Simulation summary

Within r2SCAN meta-GGA, PdAu2Bi2 (No. 12) is found to have a formation energy from the elements of -0.07 eV atom⁻¹.